Calculated properties

* LaFe2Al [R-3m]: HSE12s (remark: doubtful: the cell isn't fully relaxed) cell volume (hexagonal axes, Z = 3) 274.6 Å³, volume per atom 22.88 Å³
* Al3 As6 Ga2 In1 [P3m1]: PET-MAD-S 1.6+D3(BJ) (machine-learned potential) volume of the conventional unit cell 281.1 Å³, number of atoms in the cell 12, volume per atom 23.42 Å³
* ZrTiN2H2 [P4mm]: DFT-LDA unit cell volume 60.22 Å³, number of formula units Z 1, volume per atom 10.04 Å³
* Mg1 O6 P1 V1 [P1]: DFT (r2SCAN) unit cell volume 96.03 Å³, number of formula units Z 1
* As2 Se6 Sn3 [P-3]: DFT (PBEsol) unit cell volume 300.5 Å³, number of atoms in the cell 11
* L12 Pd3Fe: EAM (force field) unit cell volume 56.13 Å³, number of formula units Z 1, volume per atom 14.03 Å³
* Al1 Ba1 Pt1 [P-6m2]: DFT (PBEsol) cell volume (3 atoms) 79.65 Å³
* Cu1 In1 S1 Te1 [I212121]: r2SCAN+rVV10 unit cell volume (16 atoms) 403.2 Å³, volume per atom 25.20 Å³
* kotoite-type cadmium orthoborate: hybrid DFT (HSE06) cell volume (22 atoms) 260.3 Å³, volume per atom 11.83 Å³
* CsRbCu4F12 [P21]: r2SCAN+rVV10 volume of the conventional unit cell 506.5 Å³, number of atoms in the cell 36
* Al3 O7 P1 [R3m]: AM05 conventional cell volume (hexagonal axes, 33 atoms) 337.9 Å³
* Be1 Cd4 Se6 Zn1 [Cm]: hybrid DFT (HSE06) cell volume V 613.0 Å³, number of formula units Z 2